[r²SCAN] BiZnF5 in P21/c: calculated VBM–CBM gap = 4.76 eV